DFT results

r2SCAN meta-GGA gives GaRbC9Te2 [Fmmm] a density of 3.42 g/cm³, an energy above competing phases of 47 meV/atom, a cohesive energy of 6.12 eV/atom and a states at Fermi level of 0.02 per eV per atom.
r2SCAN meta-GGA gives Sn3PdIr2La3 [P-62m] a mean Bader basin volume (La) of 21.1 Å³, a mean Bader basin volume (Ir) of 27.0 Å³, a mean Bader basin volume (Pd) of 21.6 Å³ and a mean Bader basin volume (Sn) of 23.6 Å³.
r²SCAN shifted to the HSE06 gap predicts that Pu3SrRb2O12 [P-1] has a refractive index at long wavelengths of 2.08, an electronic permittivity of 4.32, a refractive index at 589 nm of 2.19, a birefringence at long wavelengths of 0.083, a birefringence at 589 nm of 0.167 and a Abbe number of 11.
r2SCAN meta-GGA gives indium vanadate-I a static permittivity of 10.
DFT (PBEsol) gives TaAgCl6 [R-3] ((0001) plane strained biaxially by +0.75%) a lowest optical phonon at the zone centre (negative if imaginary) of 45.22 cm⁻¹.
r2SCAN meta-GGA gives GaPtRuSc [F-43m] a nearest neighbours (Ru–Ga) of 2.70 Å, a nearest neighbours (Sc–Pt) of 2.70 Å and a nearest neighbours (Sc–Ru) of 2.70 Å.
r2SCAN meta-GGA gives cadmium substituting for mercury (2-fold site) in Hg2OCl [P-1] (1-in-16 replacement) a lattice constant a of 5.956 Å, a lattice constant b of 6.773 Å, a lattice constant c of 9.557 Å, a mean distance from the doped site to its 2 nearest neighbours of 2.105 Å and a change in volume per atom of -0.296 %.
r²SCAN+rVV10 predicts that MgYRbTe3 [Cmcm] has an energy above hull of 9 meV/atom, a cohesive energy of 3.86 eV/atom, a density of 4.56 g/cm³ and a formation energy with spin-orbit coupling of -1.432 eV/atom.
r²SCAN+rVV10 gives C10H22Cl2CuN2O8S2 [P-1] an energy above hull of 531 meV/atom, a cohesive energy of 3.88 eV/atom and a density of 1.93 g/cm³.
r2SCAN meta-GGA gives Ga6AlAsSb6 [R3m] (at 4 GPa) a density of states within about 0.4 eV of the Fermi level of 0.038 states/eV per atom.
r²SCAN with HSE06 band edges predicts that Mn on Cd's site in HgCdO2 [C2/m] (in equilibrium with the phases into which the crystal would decompose) (remark: further charges may be stable; The perfect crystal gains by a distortion that a defect or a carrier set off in another calculation, so it is probably unstable at 0 K, and these numbers are for the undistorted form) has a formation energy with Fermi level at valence band top (charge +2) of -1.73 eV.
r2SCAN meta-GGA gives HoHP4O12 [P21/c] an energy of formation of -2.5 eV per atom.
r²SCAN+rVV10 with HSE06 band edges gives hydrogen in an interstitial position in As2Se2S [C2/m] a zero phonon line (hole capture at charge -1) of 0.58 eV and a relaxation energy (hole capture at charge -1) of 0.48 eV.
r2SCAN meta-GGA gives Fe2Cr3V4 [P-3m1] a volume of 13 Å³ per atom.
r²SCAN+D3(BJ) predicts that SiBiTe3 [R-3] has a mean electron mass of 0.15 electron masses.
r²SCAN+rVV10 gives monolayer TiS3 on Cu(110) (remark: the sheet didn't stay whole) a unrelaxed work of separation of 2.22 J/m², a spacing of 2.23 Å, a work function of the contact of 4.47 eV and a change of vacuum level on adding the sheet of 0.787 eV.
r²SCAN+rVV10 gives a-Sb–Te–Se (55 at.% Sb, 35 at.% Te and 10 at.% Se) (remark: a learned potential made the glass; its conductivities tend to be high) a Cahill-Pohl minimum thermal conductivity at 300 K of 0.25 W/(m K), a Cahill-Pohl minimum thermal conductivity at high temperature of 0.26 W/(m K), a longitudinal speed of sound of 2.31 km/s and a transverse speed of sound of 1.25 km/s.
r²SCAN + SOC predicts that p-type carriers in InGeTe3 [R-3] (remark: The undoped crystal's own electrons and holes change the coefficient by 10 μV/K or more up to 10¹⁹ per cm³ at 900 K, and the second set's often at heavier doping and lower temperature too. Those values hang on the gap, and on giving electrons and holes the same relaxation time. r2SCAN usually makes a gap too narrow. HSE06 gives these bands a gap of 0.95 eV) has a highest power factor over relaxation time (with a coefficient of at least 100 microvolt per K, 300 K) of 12 ×10¹⁰ W/(m K² s).
r²SCAN shifted to the HSE06 gap predicts that ZrTlNaF6 [P-31c] has an onset of direct absorption at 1 per μm of 6.78 eV, a calculated onset above band gap of 0.03 eV, an onset of direct absorption at 10 per μm of 6.99 eV, a direct absorption at 589 nm of 0.00 per μm and an efficiency of an ideal solar cell 0.5 μm thick by direct absorption of 0.0 %.
r2SCAN meta-GGA predicts that Cr2Ni9As [P-1] has a resistivity times mean free path along worst axis of 17.2 ×10⁻¹⁶ Ω m².
DFT (PBEsol) predicts that Cu4Ni5Co [P4/mmm] (-1.6% uniaxial strain parallel to [100]) (remark: doubtful) has a spin polarisation near the Fermi level of -32.62 %.
r²SCAN+U predicts that RbPbCrF6 [P3] has a mean electron mass of 3.00 electron masses.
r2SCAN meta-GGA gives CaPt2Ga2 [I4/mmm] a colour CIELAB (L*) of 82, a colour CIELAB (a*) of -2, a colour CIELAB (b*) of 2 and a colour CIELAB (C*) of 3.
r2SCAN meta-GGA predicts that a (110)-oriented surface of Ti2In2O7 [C2/m] (O termination above O and In) has a filled surface states above valence top of 0.38 eV and a tensile surface stress averaged over directions of 2.4 N/m.
r²SCAN with HSE06 band edges predicts that fluorine substituting for oxygen in lithium hafnate [C2/c] (8f (0.23, 0.42, 0.51), growth conditions giving the lowest defect formation energy) (remark: further charges may be stable) has a formation energy with Fermi level at valence band top (charge +1) of -3.98 eV, a formation energy with Fermi level at valence band top (charge 0) of 1.36 eV, a formation energy with Fermi level at valence band top (charge -1) of 7.91 eV and a formation energy with Fermi level at valence band top (charge -2) of 14.14 eV.
r2SCAN meta-GGA gives germanium nitride [P21/c] an energy of formation of 0.1 eV per atom. In experiments on Ge3N4 (phase not stated), the formation enthalpy is -63 kJ/mol, or -0.0933 eV/atom.
r²SCAN+rVV10 gives ZrBaP [P4/nmm] a volume of 31 Å³ per atom.
r2SCAN meta-GGA gives Co12Zr2P7 [P-6] a states at the Fermi level per eV per atom of its element (Zr 4d) of 0.40, a states at the Fermi level per eV per atom of its element (Co 3d) of 0.42 and a states at the Fermi level per eV per atom of its element (P 3p) of 0.13.
r²SCAN+rVV10 gives C14H10N2O9Zn [C2/c] a volume of 10 Å³ per atom.
r2SCAN meta-GGA gives MnHg2Ga4Sn2 [P2/m] a net moment of 0.0 μB per atom.
r2SCAN meta-GGA predicts that Sm3Rh2 [R-3] has an elastic constant (C15) of 1.3 GPa.
PET-OMat-S (machine-learned potential) gives Hf3ZrGe4Sb4 [I4mm] (at 4 GPa) (remark: without LO-TO splitting) a top optical phonon of 227 cm⁻¹.